Calculations on KPu$_4$Br$_8$ in R$\bar{3}$m, rhombohedral with r2SCAN+rVV10 yield a conduction-band effective mass of 16.00 m_0.

With r²SCAN, we obtain for Cd$_4$OS$_3$ in Pmn2$_1$, orthorhombic a max. longitudinal piezo coefficient e of 0.65 C/m2, an effective d$_{33}$ along the optimum direction of 14.1 pC/N, a largest shear piezoelectric modulus d of 20.6 pC/N, an absolute value of the hydrostatic piezoelectric charge coefficient of 0.0 pC/N, a piezoelectric voltage constant g$_{33}$ maximized over crystal orientation of 135 mV m/N and a largest squared thickness coupling factor of 4.4 %.

Calculations on CuGaAlO$_4$ in P4$_1$22, tetragonal with r²SCAN yield an ω$_{max}$ of 785 1/cm, a highest zone-center longitudinal optical phonon frequency of 776 1/cm, a ⟨ω$_{ph}$⟩ of 403 1/cm, a Debye temperature Θ$_D$ based on the mean phonon frequency ⟨ω⟩ of 774 K, a widest phononic band gap of 0 1/cm and a zero-point energy of 75.0 meV atom⁻¹.

With LDA, we obtain for FrGaTe$_2$ in P6$_3$/mmc, hexagonal a lowest zone-center optical phonon frequency (negative if imaginary) of 23.55 1/cm.

With HSE06, we obtain for CoIr$_2$Te$_4$ in Fd$\bar{3}$m, cubic (remark: the magnetic order is undecided) a site magnetic moment (max.) of 2.49 μB, a spontaneous magnetization of 0.00 T and an energy gain of the FM state over the most stable alternative spin configuration of -57 meV per magnetic atom.

With PBEsol, we obtain for B$_6$PN$_3$Sb$_2$ in P3m1, trigonal an E$_f$ of 0.20 eV/atom.

Calculations on KAu(IO$_3$)$_4$ in C2, monoclinic with r²SCAN yield an energy separation ΔE to the next valence band of 0.05 eV.

Calculations on K$_2$PaF$_7$ (potassium heptafluoroprotactinate(V)) in C2/c, monoclinic with r²SCAN yield a ⟨q$_{Bader}$⟩(K) of 0.91 e, a ⟨q$_{Bader}$⟩(Pa) of 3.31 e and a ⟨q$_{Bader}$⟩(F) of -0.73 e.

Calculations on Sn3Te2S10 in C2/m with r2SCAN+rVV10 yield a theoretical energy band gap of 1.01 eV.

With r²SCAN, we obtain for RbMg(CO$_3$)$_2$ in C2/c, monoclinic a shortest C–O bond length of 1.27 Å, a shortest Mg–O bond length of 2.01 Å and a shortest Rb–O bond length of 2.78 Å.

Calculations on KCoVSe3 in P21/m with r2SCAN shifted to the HSE06 gap yield an index of refraction at 589 nm along a principal axis tilted 57° from a of 2.95, a n$_b$(589 nm) of 2.74 and a n at 589 nm along the indicatrix axis 33° from the crystallographic c axis of 2.64.

With r²SCAN, we obtain for CaMg$_2$RuH$_8$ in P$\bar{3}$m1, trigonal a magnitude of C$_Q$(Mg) of 3.20 MHz, a highest Mg NQR frequency of 0.960 MHz, an EFG V$_{zz}$ (Ru) of 0.93 ×10²¹ V/m², an EFG asymmetry parameter η at the Ru site of 0.00, a magnitude of C$_Q$(Ru) of 10.4 MHz and a highest Ru NQR frequency of 3.11 MHz.

Calculations on conduction-band electrons in MgPdPt$_2$O$_6$ in Cmmm, orthorhombic with HSE06+SOC yield a S at carrier concentration 1e+18 cm⁻³ and T = 300 K of -623 uV/K, a S at carrier concentration 1e+19 cm⁻³ and T = 300 K of -425 uV/K, a S at carrier concentration 1e+20 cm⁻³ and T = 300 K of -234 uV/K and a S at carrier concentration 1e+21 cm⁻³ and T = 300 K of -106 uV/K.

Calculations on Ca$_\text{Al}$ in ordered Al$_2$CSe$_{0.5}$S$_{0.5}$ in I$\bar{4}$, tetragonal with the study of a defect (r2SCAN, along one configuration coordinate) yield a full width at half height of the defect luminescence band at room temperature of 0.35 eV and a HR factor of the defect of 6.8.

Calculations on Li$_2$AgNpCl$_8$ in P$\bar{1}$, triclinic with HSE06 yield a theoretical minimum direct band gap of 1.77 eV.

Calculations on La$_3$AsS$_6$ in Cmc2$_1$, orthorhombic with r2SCAN+rVV10 yield a C$_{11}$ of 93.4 GPa, a C$_{12}$ of 36.3 GPa, a C$_{13}$ of 27.2 GPa, a C$_{22}$ of 85.3 GPa, a C$_{23}$ of 27.2 GPa and a C$_{33}$ of 67.8 GPa.

With rev-vdW-DF2, we obtain for SnPtS$_4$ in P3m1, trigonal (under biaxial strain of -2% in the (0001) plane) a perpendicular strain ε$_⊥$ along the (0001) normal of 2.261 %.

Calculations on ordered BaTe$_{0.5}$S$_{0.5}$ in R$\bar{3}$m, rhombohedral with r2SCAN+rVV10 yield a bulk/shear modulus ratio of 1.75, a speed of longitudinal sound waves of 3.76 km s⁻¹, a transverse elastic wave velocity v$_t$ of 2.14 km s⁻¹, a Debye velocity of 2.38 km s⁻¹, a Debye temp. of 211 K and a minimum lattice thermal conductivity κ$_{min}$ of 0.40 W/mK.

Calculations on Sc$_8$P$_4$Se$_3$ in C2/m, monoclinic with r²SCAN yield a real part of the dielectric constant at a wavelength of 633 nm of 3.3 and an imaginary permittivity ε″ at 633 nm of 6.7.

With r2SCAN+rVV10, we obtain for UO$_2$(H$_2$AsO$_4$)$_2$·H$_2$O in C2/c, monoclinic an occupation n_4s per As atom of 0.6, a mean energy of the filled arsenic 4s states measured from the valence band edge of -8.90 eV, an occupation n_4p per As atom of 1.2, a mean energy of the filled arsenic 4p states measured from the valence band edge of -4.81 eV, an occupation n_2p per O atom of 4.8 and a mean energy of the filled oxygen 2p states measured from the valence band edge of -2.48 eV.

With r2SCAN+rVV10, we obtain for Co$_3$AsP in Fd$\bar{3}$m, cubic a density of 6.98 g/cm3, a ΔE vs. competing phases of 223 meV atom⁻¹, an energy of cohesion of 4.46 eV/atom and a Fermi-level density of states of 0.40 per eV per atom.

With vdW-DF-cx, we obtain for Na$_3$VSe$_4$ in Imm2, orthorhombic (at the lattice parameters of Ag$_3$VSe$_4$) a magnetic moment of 0.01 μB/atom.

Calculations on TaVCo in P4/nbm, tetragonal with PBEsol (remark: without LO-TO splitting) yield a top zone-centre optical mode of 374 1/cm.

Calculations on Mg$_2$VO$_4$ in I4$_1$/amd, tetragonal with r2SCAN+U yield a bulk modulus of 169 GPa.

With r²SCAN, we obtain for the (130) facet of Li$_4$Ag$_3$Se in Cmcm, orthorhombic a work function Φ of 2.97 eV.

With r2SCAN+rVV10, we obtain for TlTaS$_4$ in C2/c, monoclinic an EFG V$_{zz}$ (Tl) of -8.86 ×10²¹ V/m², an EFG asymmetry parameter η at the Tl site of 0.01, an EFG V$_{zz}$ (Ta) of -21.9 ×10²¹ V/m², an EFG asymmetry parameter η at the Ta site of 0.79, a magnitude of C$_Q$(Ta) of 1682 MHz and a highest Ta NQR frequency of 336 MHz.

With r²SCAN, we obtain for Sr$_3$Ag$_4$Al$_4$ in I$\bar{4}$3m, cubic an optical absorption per unit volume of a small spherical particle in water between 400 and 700 nm of 21 μm²/μm³ and an optical absorption per unit volume of a small spherical particle in water between 700 and 1350 nm of 5.3 μm²/μm³.

With r²SCAN, we obtain for YAu6Al in C2/m an interband imaginary permittivity ε″ at 0.5 eV of 56, an interband imaginary permittivity ε″ at 0.75 eV of 56, an interband imaginary permittivity ε″ at 1 eV of 48, an interband imaginary permittivity ε″ at 1.25 eV of 45, an interband imaginary permittivity ε″ at 1.5 eV of 31 and an interband imaginary permittivity ε″ at 2 eV of 19.

With r²SCAN, we obtain for a neutral Se vacancy in CdZn5S3Se3 in R3 (24-atom cell, from the pure elements) an E$_{form}$ of 3.15 eV.

Calculations on amorphous Al$_{0.77}$Hf$_{0.17}$Sr$_{0.06}$O$_{1.4}$N$_{0.11}$ with r2SCAN+rVV10 (remark: a learned potential made the glass) yield an average BEC of Al of 2.76 e, an average BEC of Hf of 4.42 e, an average BEC of N of -2.31 e, an average BEC of O of -1.99 e and an average BEC of Sr of 2.55 e.

Calculations on BaSrAuP in F$\bar{4}$3m, cubic with r2SCAN+rVV10 yield a band gap pressure coefficient of -8.2 meV/GPa, a theoretical band-gap deformation potential dE_g/d ln V of 0.39 eV, a theoretical slope of the minimum direct gap vs. ln(V/V$_0$) of 0.53 eV and a modulus of hydrostatic compression of 47.2 GPa.

With r²SCAN, we obtain for BaIr$_2$Zn$_2$ in I4/mmm, tetragonal a magnitude of C$_Q$(Zn) of 5.61 MHz and a highest Zn NQR frequency of 1.68 MHz.